r2SCAN gives BaTeF6 (No. 11) a net spin moment of 0.00 μ_B/atom.

HSE06, of the electrons alone, at long wavelengths gives AgAl3As2Te2 (No. 115) an optical anisotropy Δn of 0.045 and a refractive index of 2.779.